First-principles data

We ran r²SCAN on TaInZn2N4 (Pmn2_1, no. 31) (300 K) and found that its κ_lat (a axis) is 36 W m⁻¹ K⁻¹, its κ_ph ∥ b is 28 W m⁻¹ K⁻¹ and its lattice part of the thermal conductivity along c is 33 W m⁻¹ K⁻¹.
We ran r2SCAN+rVV10 on La2OTe2 (Ibam, no. 72) (600 K) and found that its phonon thermal conductivity is 1.2 W m⁻¹ K⁻¹, its lattice thermal conductivity κ_pure of isotopically pure material is 1.2 W m⁻¹ K⁻¹, its κ_lat (grain size 100 nm) is 1.0 W m⁻¹ K⁻¹, its thermal diffusivity of the lattice is 0.84 mm²/s, its isochoric volumetric heat capacity is 1.46 MJ/(m³ K) and its mode-heat-capacity-weighted average anharmonic linewidth as a percentage of frequency is 5.7.
When ordered LaGa0.5Al0.5O3 (C2/m, no. 12) (600 K) is calculated with r²SCAN, the κ_lat (a axis) is 2.7 W m⁻¹ K⁻¹, the κ_ph ∥ b is 3.1 W m⁻¹ K⁻¹ and the lattice part of the thermal conductivity along c is 3.2 W m⁻¹ K⁻¹.
When Na2Er2O(BO3)2 (P21/c) (at 300 K) is calculated with r²SCAN, the κ_lat (a axis) is 1.2 W m⁻¹ K⁻¹, the κ_ph ∥ b is 1.8 W m⁻¹ K⁻¹ and the lattice part of the thermal conductivity along c is 1.7 W m⁻¹ K⁻¹.
We ran r2SCAN+rVV10 on Ge2TeS2 (Cc, no. 9) (600 K) and found that its κ_lat (a axis) is 0.42 W m⁻¹ K⁻¹, its κ_ph ∥ b is 0.49 W m⁻¹ K⁻¹ and its lattice part of the thermal conductivity along c is 0.38 W m⁻¹ K⁻¹.
We ran r²SCAN on VMnCuS4 (Imma, no. 74) (300 K) (remark: metallic, and in good metals electrons carry most of the heat; the lattice part leaves out scattering by electrons, so may be too high) and found that its κ_lat (a axis) is 6.2 W m⁻¹ K⁻¹, its κ_ph ∥ b is 6.5 W m⁻¹ K⁻¹ and its lattice part of the thermal conductivity along c is 7.5 W m⁻¹ K⁻¹.
When ordered Mg0.25Hg0.5Cd0.25S (I-42m, no. 121) (300 K) is calculated with r2SCAN+rVV10, the κ_lat (a axis) is 1.1 W m⁻¹ K⁻¹, the κ_ph ∥ b is 1.1 W m⁻¹ K⁻¹ and the lattice part of the thermal conductivity along c is 0.57 W m⁻¹ K⁻¹.
When Sn2PtFeNb2 (I-42d, no. 122) (300 K) is calculated with r²SCAN, the phonon thermal conductivity is 9.6 W m⁻¹ K⁻¹, the lattice thermal conductivity κ_pure of isotopically pure material is 9.7 W m⁻¹ K⁻¹, the κ_lat (grain size 100 nm) is 5.3 W m⁻¹ K⁻¹, the thermal diffusivity of the lattice is 4.7 mm²/s, the isochoric volumetric heat capacity is 2.05 MJ/(m³ K) and the mode-heat-capacity-weighted average anharmonic linewidth as a percentage of frequency is 0.60.